Q: What does PBEsol+D3(BJ) give for Cl$_6$Cs$_2$HgPb (Fm$\bar{3}$m, no. 225)?
A: The hole conductivity effective mass (directional harmonic mean) is 0.492 m_e.

Q: What does r²SCAN give for LaN$_8$Np$_3$Sr$_2$ (Cm, no. 8)?
A: The density of states at the Fermi level with spin-orbit coupling is 0.10 per eV per atom.

Q: What does HSE give for Nb$_5$Si (Cmmm, no. 65)?
A: The volume is 17.0 Å³ per atom.

Task: estimate the r2SCAN with spin–orbit coupling result for As$_2$OSeSr$_5$ (Cmc2$_1$, no. 36).
Answer: spin-orbit-induced spin splitting in the valence band 0.00 meV, conduction-electron spin splitting 0.00 meV and conduction band spin splitting parameter α$_c$ 0.05 eV Å

Task: estimate the r²SCAN result for CuSr$_2$Zn$_2$ (C2/m, no. 12).
Answer: average Bader charge of Sr 1.29 e, average Bader charge of Cu -0.86 e and average Bader charge of Zn -0.86 e

Q: What does HSE give for Si$_2$Te$_3$ (P$\bar{3}$1m, no. 162) (remark: doubtful: it includes the strain energy of another functional's geometry)?
A: The ΔE$_f$ is 0.01 eV per atom.
As measured, Si2Te3 (P-31c) has a formation enthalpy of -18.6 kcal/mol (298 K).

Task: estimate the r2SCAN+rVV10 with HSE06 band edges result for the Ru$_{In}$ defect in ZB InP (at the defect's most favorable μ limit).
Answer: formation energy ΔE$_f$ with the Fermi level at the center of the bandgap 2.46 eV

Q: What does HSE give for the (0 0 1) surface of NdO$_9$P$_3$ (C222$_1$, no. 20) (top layer a half-occupied layer of O, then O and PO$_3$, from the bulk band edges) (remark: 4f levels left out)?
A: The surface electron affinity is 1.06 eV.

Task: estimate the r2SCAN+rVV10 result for C$_8$H$_5$CrNO$_3$ (P2$_1$/c, no. 14).
Answer: ΔE$_f$ -0.26 eV per atom

Q: What does r²SCAN give for CuGa$_7$Sr$_2$ (P$\bar{4}$m2, no. 115)?
A: The TCR at 300 K is 0.35 % per K, the electrical resistivity at 77 K is 6.5 μΩ·cm, the lowest 8 nm nanowire resistivity among the three axes at 300 K is 40 μΩ·cm, the current-weighted carrier mean free path ℓ (300 K) is 5.8 nm, the transport relaxation time τ$_{tr}$ (Drude model, 300 K) is 6.7 fs and the κ$_e$ (Wiedemann–Franz, 300 K) is 23 W m-1 K-1.

Q: What does r2SCAN and r2SCAN+rVV10 give for ordered Sr$_{0.5}$Ca$_{0.5}$As (P$\bar{6}$2m, no. 189) (remark: signs depend on the cell's orientation)?
A: The clamped-ion electro-optic coefficient r$_{11}$ is -0.41 pm/V.

Q: What does r2SCAN+U give for CrHgO$_6$Pu (C2/c, no. 15)?
A: The μ_Cr is 2.26 μ_B and the μ_Pu is 1.54 μ_B.